According to r2SCAN meta-GGA, Y₃RuZn in #69 has a bulk modulus B_0 of 62 GPa.
According to r2SCAN meta-GGA, monoclinic Sr₂SiO₄ has a bulk modulus B_0 of 92 GPa.
According to r2SCAN meta-GGA, KCa3Nb4O12 in Im-3 has a bulk modulus B_0 of 188 GPa.
According to r2SCAN meta-GGA, BaSr₅Zn₆ in #65 has a bulk modulus B_0 of 27 GPa.
At the r2SCAN+rVV10 level, HfOS in P213 shows a bulk modulus B_0 of 156 GPa.
According to r2SCAN meta-GGA, Li₄NbO₅ in #2 has a bulk modulus B_0 of 82 GPa.
At the r2SCAN meta-GGA level, Ir₃S₈ in #148 shows a bulk modulus B_0 of 124 GPa.
According to GGA-PBEsol, LiSbAs₂ in #122 has a bulk modulus B_0 of 34 GPa.
At the r2SCAN+U level, AlWO₄ in #12 shows a bulk modulus B_0 of 265 GPa.
At the r2SCAN meta-GGA level, ternary skutterudite Rh2Ge3S3 in R-3 shows a bulk modulus B_0 of 122 GPa.
According to r2SCAN+U, V2O3F3 in P1 has a bulk modulus B_0 of 33 GPa.
At the r2SCAN meta-GGA level, Lu2CdS4 in Fd-3m shows a bulk modulus B_0 of 72 GPa.